Formula; Space group; Functional; Result
rhombohedral Au31 Na1 S16; R-3m, No. 166; B3LYP; "theoretical E_g (with SOC) 2.95 eV; mass per unit volume 8.65 g/cm³; E_hull (compound itself excluded from the hull) 3 meV atom⁻¹"
Zn4Ta3NF20; C2/m; r²SCAN; "theoretical minimum vertical gap between the valence and conduction bands 4.06 eV; theoretical E_g (with SOC) 3.94 eV"
tetragonal ordered Fe3Sn0.5Si0.5; P4/mmm, No. 123; r²SCAN; "d ln M/d ln V 0.75; bulk modulus B 157 GPa"
NaIrIn3; Cmmm; r²SCAN; density of states at the Fermi level with spin-orbit coupling 0.39 per eV per atom
In4Se3S; P63mc; AMSET without the carriers' screening of phonons (r2SCAN's bands fitted to HSE06's, with spin-orbit coupling); "polar optical phonon (POP) fraction of intrinsic electron scattering at 600 K 95 %; AMSET peak σS² along the most favourable axis divided by σS² along the least favourable axis at equal n-type doping and 600 K 1.0; peak n-type thermoelectric power factor S²σ at 600 K along the most favorable axis, from AMSET 4.7 μW/(cm K²); electrical conductivity σ calculated with AMSET for 10¹⁹ cm⁻³ electron doping at 600 K 189 S/cm; electron mobility at n = 10¹⁹ cm⁻³ and 600 K (AMSET) 118 cm² V⁻¹ s⁻¹"
LiCrPO4; P21/m; r2SCAN+U; "mass per unit volume 3.48 g/cm³; E_hull (compound itself excluded from the hull) 45 meV atom⁻¹"
monoclinic F5 O1 Sn2; C2/m, No. 12; r²SCAN; "principal EFG component V_zz at the O site -11.2 ×10²¹ V/m²; (V_xx − V_yy)/V_zz at the O site 0.26; abs(C_Q) for O 6.94 MHz; highest-frequency O NQR line 2.06 MHz"
monoclinic In3 Sc1 Se4 Te2; Cm, No. 8; rev-vdW-DF2; In-site bond distance averaged over the first neighbor shell 2.956 angstrom